Computed values

HfGeSi2O8 (#119); HSE06; computed smallest direct gap 3.288 eV
TiP2O6F2 (P-3m1), sheet, 2 layers; HSE06+D3; computed smallest direct gap 4.141 eV; harmonic mean of the directional hole effective masses 1.230 m0
HfCaN2 (#122); DD-RSH-CAM; computed smallest direct gap 4.145 eV
Al2ScYN4 (#12); HSE06; computed smallest direct gap 2.847 eV